Computed values

Crystal; Space group; Method; Remark; Result
Li2MoZn7; Cmmm; DFT (r2SCAN); -; magnetic moment per formula unit 0.00 μB
Rb2KRhF6; Fm-3m; DFT (r2SCAN); -; net magnetic moment 0.00 μB/formula unit
Ca3Ag2Si4; P-62m, hexagonal; DFT (r2SCAN); -; net magnetic moment 0.00 μB per formula unit
Ag3S8; R-3; DFT (r2SCAN); -; total magnetic moment 0.00 μB/formula unit
La2MoO6; I-42m, tetragonal; r2SCANh; -; total spin moment 0.00 μB/formula unit
NaLi5F6; P-3m1, trigonal; DFT (r2SCAN); -; total spin moment per formula unit 0.00 μB
Th8MgC5; C2/m, monoclinic; DFT (r2SCAN); -; magnetic moment 0.00 μB/formula unit
CuFeH4; Cmmm; DFT-PBEsol; another spin order may be lower; net moment per formula unit 1.79 μB
DyRh2Si2; I4/mmm; DFT (r2SCAN); other calculations of this phase find no net moment; magnetic moment per formula unit 4.82 μB
CaMn(CO3)2; P-3; r2SCAN+U; -; net moment m per formula unit 0.00 μB
AcBO3; R3m; r2SCAN+rVV10; -; magnetic moment 0.00 μB per formula unit
B2 NdHg; -; DFT (r2SCAN); 4f moments left out; magnetic moment per formula unit 0.5 μB
Y2SnSe; Cmcm, orthorhombic; DFT (r2SCAN); -; net moment per formula unit 0.00 μB
ScSbSe3; C2/c, monoclinic; r2SCAN+rVV10; -; total spin moment 0.00 μB/formula unit
CsCl-type LaIn; Pm-3m, cubic; DFT (r2SCAN); -; total magnetic moment 0.00 μB/formula unit
GeSiB5; C2, monoclinic; DFT (r2SCAN); -; M_tot 0.00 μB per formula unit
SrNi4O8; R-3m, rhombohedral; hybrid DFT (HSE06); -; total magnetic moment per formula unit 0.00 μB
NbNi5Cu2; I4/mmm; DFT (r2SCAN); -; magnetic moment 0.00 μB per formula unit
Si2Te; Cmcm; DFT (r2SCAN); -; magnetic moment per formula unit 0.00 μB
BaHf3N4; P63/mmc, hexagonal; DFT (r2SCAN); -; total magnetic moment 0.00 μB/formula unit
rhodochrosite (MnCO3); R-3c; revPBE; in its own antiferromagnetic order; total spin moment per formula unit 0.00 μB
Eu2CuH6; Fm-3m; DFT (r2SCAN); -; net magnetic moment 0.00 μB per formula unit
CaCu4Si3; P4/mmm, tetragonal; DFT (r2SCAN); -; total magnetic moment per formula unit 0.00 μB
AgZn16Si15O48; P1; DFT (r2SCAN); the magnetic order is undecided; magnetic moment 1.00 μB per formula unit